According to r²SCAN, Co5NiGe2Si4 in Pmm2 has a density of states within about 0.4 eV of the Fermi level of 0.371 states/eV per atom, a spin polarisation near the Fermi level of -21.44 % and a largest spin moment on one atom of 0.985 μB.